We ran r2SCAN on monoclinic Mo5V4W4 (C2/m) and found that its heat of formation is -0.08 eV/atom.
We ran r2SCAN+rVV10 on CaPb2US6 (P21/c) and found that its heat of formation is -1.25 eV/atom.
When orthorhombic CuRhSi (Pnma) is calculated with r2SCAN, the heat of formation is -0.48 eV/atom.
We ran r2SCAN on InGa3AsBi3 (Amm2) and found that its heat of formation is -0.10 eV/atom.
We ran r2SCAN on monoclinic Ga9Pd3Sr (C2/m) and found that its heat of formation is -0.40 eV/atom.
We ran r2SCAN on tetragonal Br2Cl4K2Mo (I4/mmm) and found that its heat of formation is -1.60 eV/atom.
We ran r2SCAN+U on Cs4PuF10 (C2/m) and found that its heat of formation is -3.01 eV/atom.
We ran r2SCAN on monoclinic KO3Ti (C2/m) and found that its heat of formation is -2.51 eV/atom.
When monoclinic Al3BN5Sc (Cm) is calculated with PET-OMat-S (machine-learned potential), the heat of formation is -1.22 eV/atom.
When cubic La4OSe3 (Pm-3m) is calculated with LDA, the heat of formation is -2.08 eV/atom.
We ran r2SCAN+U+rVV10 on triclinic CoI2O3Sb2 (P-1) and found that its heat of formation is -1.09 eV/atom.
We ran r2SCAN on orthorhombic Ag2BiNa4P (Amm2) and found that its heat of formation is -0.38 eV/atom.
When a random solid solution of Ga1.75Ag0.25O3 (C2/m) is calculated with r2SCAN, the heat of formation is -1.76 eV/atom.
When hexagonal CoGaPu (P-62m) is calculated with r2SCAN, the heat of formation is -0.33 eV/atom.
We ran WC on tetragonal AuCs4O2RbTe (P4/mmm) (remark: doubtful: it includes the strain energy of another functional's geometry) and found that its heat of formation is -1.04 eV/atom.
When MgFePd6 (Cmcm) is calculated with PET-OMat-S (machine-learned potential), the heat of formation is -0.29 eV/atom.
When rhombohedral SnTe2Ti (R-3m) is calculated with r2SCAN+rVV10, the heat of formation is -0.48 eV/atom.
We ran r2SCAN on tetragonal Be2P4SiSn (I-4) and found that its heat of formation is -0.36 eV/atom.
We ran r2SCAN on triclinic K2B4O5(OH)4·H2O (P-1) and found that its heat of formation is -1.96 eV/atom.
We ran AM05 on tetragonal Al4Ru5Ti (P4/mmm) (remark: doubtful: it includes the strain energy of another functional's geometry) and found that its heat of formation is -0.65 eV/atom.
When cubic La7Sn (Fm-3m) is calculated with r2SCAN, the heat of formation is -0.22 eV/atom.
We ran r2SCAN0 on SrCa2O3 (P-3m1) and found that its heat of formation is -3.10 eV/atom.
When orthorhombic LiPuSe4Zr (Imma) is calculated with r2SCAN+rVV10, the heat of formation is -1.64 eV/atom.
We ran r2SCAN+D4 on AgGaSe2O8 (C2/m) and found that its heat of formation is -0.94 eV/atom.
We ran r2SCANh on triclinic Be4Cd15InS20 (P1) and found that its heat of formation is -0.87 eV/atom.
We ran r2SCAN on monoclinic As2Ba5C (C2/m) and found that its heat of formation is -0.84 eV/atom.
When tetragonal Al2CoCuRu (P4mm) (1:1 superlattice) is calculated with PBEsol, the heat of formation is -0.35 eV/atom.
When orthorhombic Hg5S2Se3 (Imm2) is calculated with PET-MAD-S 1.6 (machine-learned potential), the heat of formation is -0.24 eV/atom.
We ran r2SCAN on rhombohedral AuF6Rb (R-3m) and found that its heat of formation is -1.70 eV/atom.
When tetragonal YZn12 (I4/mmm) is calculated with r2SCAN, the heat of formation is -0.21 eV/atom.
When tetragonal AlIn4N5 (I-4) is calculated with r2SCAN, the heat of formation is -0.37 eV/atom.
We ran r2SCAN on SrCaSi2P4 (I-4) and found that its heat of formation is -0.81 eV/atom.